Computed values

crystal & space group & method & unit cell volume (Z = 1) [Å³] \\
\hline
KIF$_4$ (potassium tetrafluoroiodate) & P4/mmm, tetragonal & PBE0 & 132.4 \\